First-principles data

Ga₄Mg₄Sr₅ (space group I4/m); DFT (r2SCAN); energy above the convex hull: 43 meV per atom; cohesive energy per atom: 2.41 eV atom⁻¹; density of states at the Fermi level: 0.67 per eV per atom; bare Sommerfeld coefficient: 20.5 mJ/(mol K²); density: 3.58 g/cc